Calculated properties

* Ni₂Y (P6/mmm): r2SCAN energy above hull (E_hull) 28 meV per atom, atomisation energy per atom 4.82 eV per atom, density of states at the Fermi energy 0.35 per eV per atom, band value of the electronic specific heat coefficient 2.43 mJ/(mol K²), theoretical density 6.69 g/cc
* AgCoRu₆ (Pm-3): PBEsol+DMFT electronic specific heat coefficient Cel/T 49.560 mJ/(mol K²)
* SrNiSiN (P4/nmm), (100) surface, 3.7 Å film: PBEsol+DMFT electronic specific heat coefficient Cel/T 3.156 mJ/(mol K²)
* La₂Ni₂O₅ (P4₂/m): r2SCAN+U vibrational entropy at 50 K 11.7 J/(mol K), vibrational entropy at 100 K 44.1 J/(mol K), vibrational entropy at 200 K 118.8 J/(mol K), vibrational entropy at 298 K 183.6 J/(mol K), vibrational entropy at 600 K 321.3 J/(mol K), vibrational entropy at 1000 K 432.0 J/(mol K)
* CoFe₂Mn₃ (P2/m), -1.5% isotropic strain within the (010) plane: PBEsol+DMFT electronic specific heat coefficient Cel/T 37.416 mJ/(mol K²)
* Al₄Pt₂Rh (R-3m): r2SCAN energy above hull (E_hull) 0.0 meV per atom, atomisation energy per atom 5.57 eV per atom, density of states at the Fermi energy 0.12 per eV per atom, band value of the electronic specific heat coefficient 2.03 mJ/(mol K²), theoretical density 9.45 g/cc, formation energy with SOC -1.109 eV per atom
* Mg4RhAg (P4/mmm): PBEsol+DMFT electronic specific heat coefficient Cel/T 4.392 mJ/(mol K²)
* AgF₁₂Rb₄Zn₃ (Im-3m): r2SCAN energy above hull (E_hull) 19 meV per atom, atomisation energy per atom 3.65 eV per atom, density of states at the Fermi energy 0.24 per eV per atom, band value of the electronic specific heat coefficient 11.2 mJ/(mol K²), theoretical density 4.98 g/cc
* AuLaSn (F-43m): r2SCAN vibrational entropy at 50 K 24.9 J/(mol K), vibrational entropy at 100 K 61.5 J/(mol K), vibrational entropy at 200 K 108.6 J/(mol K), vibrational entropy at 298 K 137.4 J/(mol K), vibrational entropy at 600 K 189.3 J/(mol K), vibrational entropy at 1000 K 227.4 J/(mol K)
* NbS₃SeSn (Ima2): PBEsol+DMFT electronic specific heat coefficient Cel/T 8.298 mJ/(mol K²)
* AuCrPt₂ (P4/mmm): r2SCAN energy above hull (E_hull) 87 meV per atom, atomisation energy per atom 4.79 eV per atom, density of states at the Fermi energy 0.56 per eV per atom, band value of the electronic specific heat coefficient 5.28 mJ/(mol K²), theoretical density 17.18 g/cc, formation energy with SOC -0.219 eV per atom
* IrRh₂Sn₄ (C2/m): r2SCAN energy above hull (E_hull) 48 meV per atom, atomisation energy per atom 4.79 eV per atom, density of states at the Fermi energy 0.40 per eV per atom, band value of the electronic specific heat coefficient 6.58 mJ/(mol K²), theoretical density 9.84 g/cc, formation energy with SOC -0.350 eV per atom
* Sr4Pd5ZnP6 (Immm): r2SCAN energy above hull (E_hull) 45 meV per atom, atomisation energy per atom 4.04 eV per atom, density of states at the Fermi energy 0.27 per eV per atom, band value of the electronic specific heat coefficient 10.1 mJ/(mol K²), theoretical density 6.13 g/cc
* B2 VRu (Pm-3m): PBEsol+DMFT electronic specific heat coefficient Cel/T 9.644 mJ/(mol K²)
* Au₃Ga₈Sr₃ (C2/m): r2SCAN energy above hull (E_hull) 94 meV per atom, atomisation energy per atom 3.25 eV per atom, density of states at the Fermi energy 0.31 per eV per atom, band value of the electronic specific heat coefficient 10.1 mJ/(mol K²), theoretical density 8.06 g/cc, formation energy with SOC -0.524 eV per atom
* Al₃Pd₂Ti₃ (Pmmm): r2SCAN energy above hull (E_hull) 37 meV per atom, atomisation energy per atom 4.72 eV per atom, density of states at the Fermi energy 0.54 per eV per atom, band value of the electronic specific heat coefficient 10.08 mJ/(mol K²), theoretical density 5.87 g/cc
* Fe₂MnPt (I-4m2): PBEsol+DMFT (remark: not the ground state) electronic specific heat coefficient Cel/T 52.00 mJ/(mol K²)
* Pd₈TaZn₂ (C2/m): r2SCAN energy above hull (E_hull) 65 meV per atom, atomisation energy per atom 4.39 eV per atom, density of states at the Fermi energy 0.54 per eV per atom, band value of the electronic specific heat coefficient 14.0 mJ/(mol K²), theoretical density 11.87 g/cc, formation energy with SOC -0.416 eV per atom
* Ge₂NiPd₃ (Ibam): r2SCAN energy above hull (E_hull) 38 meV per atom, atomisation energy per atom 4.56 eV per atom, density of states at the Fermi energy 0.16 per eV per atom, band value of the electronic specific heat coefficient 2.28 mJ/(mol K²), theoretical density 9.98 g/cc
* hexagonal close-packed titanium (Ti): PBEsol+DMFT electronic specific heat coefficient Cel/T 2.687 mJ/(mol K²) [experimental value: Sommerfeld coefficient 3.35 mJ/(mol K²) (normal state, low-temperature heat capacity)]
* GaNb₃O₂₄P₆ (R3): r2SCAN vibrational entropy at 50 K 41 J/(mol K), vibrational entropy at 100 K 136 J/(mol K), vibrational entropy at 200 K 354 J/(mol K), vibrational entropy at 298 K 544 J/(mol K), vibrational entropy at 600 K 993 J/(mol K), vibrational entropy at 1000 K 1384 J/(mol K)
* Ga₂La₃Rh₃ (Cmcm): r2SCAN energy above hull (E_hull) 44 meV per atom, atomisation energy per atom 5.04 eV per atom, density of states at the Fermi energy 0.48 per eV per atom, band value of the electronic specific heat coefficient 8.96 mJ/(mol K²), theoretical density 8.09 g/cc
* Al₄Cu₃NdO₁₂ (Im-3): r2SCAN+U, harmonic first phononic bandgap edge ratio f_upper/f_lower from r2SCAN+U (1 when there is no gap) 1, zero-point energy (r2SCAN+U) 80.6 meV per atom, vibrational entropy at 298 K (r2SCAN+U) 268 J/(mol K)
* HfNiGe (Pnma): r2SCAN minimum optical phonon frequency ω_min at the Γ point (imaginary modes negative) 86.73 cm⁻¹, αV/3 (300 K) 8.991 ppm/°C, thermodynamic Grüneisen parameter γth at 300 K 1.816, heat capacity at 300 K under constant pressure 71.85 J/(mol K), entropy S at T = 298.15 K 97.11 J/(mol K)